DFT results

Compound & Space group & Functional & Result \\
\hline
La$_2$RuIrC$_4$ & Pc, #7 & r²SCAN & conventional cell volume 241.6 Å³; number of atoms in the cell 16 \\
KNbSe$_2$ & P6$_3$/mmc, #194 & r2SCAN+rVV10 & volume of the unit cell (8 atoms) 180.3 Å³ \\
Ag$_{12}$Cd$_5$AlSn$_5$MoTe$_{12}$Se$_{12}$ & C2, #5 & r2SCAN+rVV10 & unit cell volume 2859 Å³; number of formula units Z 2 \\
Nb$_6$ZnBi$_2$ & P-62m, #189 & PET-MAD-S 1.6 (machine-learned potential) & unit cell volume (Z = 1) 176.4 Å³; volume per atom 19.60 Å³ \\
LaFe2Ga3 & Cmcm & r²SCAN & cell volume (Z = 4) 426.0 Å³ \\
MoSn$_3$S$_4$Se$_4$ & Pm, #6 & r2SCAN+rVV10 & unit cell volume (12 atoms) 290.1 Å³ \\
Be$_5$Si$_3$ & Cmcm, #63 & r²SCAN & cell volume V 410.2 Å³; number of formula units Z 4; volume per atom 12.82 Å³ \\
YCuTe2 & P3m1 & PBE & unit cell volume (4 atoms) 114.1 Å³ \\
Cu4P3S4 & P-1 & r²SCAN & unit cell volume 400.8 Å³; number of formula units Z 2 \\
CaMg5Pt2 & Immm & r²SCAN & unit cell volume (Z = 2) 345.8 Å³; volume per atom 21.61 Å³ \\
CaAlSiH & P3m1, #156 & PBE & unit-cell volume (4 atoms) 69.88 Å³ \\
cesium chromium trichloride & C2/c, #15 & PBE & unit cell volume (Z = 4) 602.8 Å³ \\
MgZrTi & Cmcm, #63 & r²SCAN & cell volume (12 atoms) 254.3 Å³ \\
Mg4Zr2AgAu3Ga4 & Pm & PBEsol & volume of the conventional unit cell (Z = 1) 260.2 Å³ \\
lithium disulfide & Fm-3m, #225 & BEEF-vdW & unit cell volume 128.0 Å³; number of atoms in the cell 8 \\
Ta$_5$WC$_6$ & C2/m, #12 & MACE-MPA-0 (machine-learned potential) & cell volume (Z = 2) 265.6 Å³; volume per atom 11.07 Å³ \\
Bi$_3$SbS$_2$Se$_4$ & Pm, #6 & r2SCAN+D3(BJ) & volume of the conventional unit cell 276.1 Å³; number of atoms in the cell 10 \\
Mg$_3$SnSe$_2$Te$_2$ & R3m, #160 & r²SCAN & unit cell volume (hexagonal axes, Z = 3) 600.7 Å³; volume per atom 25.03 Å³ \\
YScRh$_4$Ga$_2$ & P4/mmm, #123 & r²SCAN & unit cell volume (Z = 1) 125.0 Å³ \\
RbLaAu$_2$Br$_6$ & R3, #146 & r²SCAN & volume of the conventional unit cell (hexagonal axes, 30 atoms) 990.6 Å³ \\
GeCl2F & I4/mmm & AM05 & unit cell volume 397.2 Å³; number of atoms in the cell 16; volume per atom 24.82 Å³ \\
TaCoRu & P6$_3$/mmc, #194 & r²SCAN & volume of the conventional unit cell 81.66 Å³; number of formula units Z 2 \\
La2O2Te & I4/mmm & r2SCAN+D4 & cell volume V 222.2 Å³; number of atoms in the cell 10; volume per atom 22.22 Å³ \\
Sr2UZrO6 & P21/c & r2SCAN+U & unit cell volume (20 atoms) 299.8 Å³; volume per atom 14.99 Å³ \\
Sc$_2$Zr$_3$Ni$_2$ & C2/m, #12 & PBEsol & unit cell volume (Z = 2) 266.7 Å³ \\
KBaAlH$_6$ & Pnma, #62 & r²SCAN & unit cell volume 496.8 Å³; number of formula units Z 4; volume per atom 13.80 Å³ \\
YGe$_3$ & Cmcm, #63 & SevenNet-l3i5 (machine-learned potential) & unit cell volume (16 atoms) 335.8 Å³ \\
alpha-sodium monouranate & - & LDA & unit cell volume 183.1 Å³; number of formula units Z 2 \\
MgSnO$_2$ & P4mm, #99 & PBE+D3(BJ)+U & unit cell volume 68.24 Å³; number of atoms in the cell 4; volume per atom 17.06 Å³ \\
RaBaSe$_2$ & R-3m, #166 & rSCAN & cell volume (hexagonal axes) 459.5 Å³; number of atoms in the cell 12; volume per atom 38.30 Å³ \\
hafnium silicate & I-4m2, #119 & HSE06 & unit cell volume 273.2 Å³; number of formula units Z 2; volume per atom 22.77 Å³ \\
ScYN2 & P4/nmm & SevenNet-0 (machine-learned potential) & unit cell volume 106.2 Å³; number of formula units Z 2 \\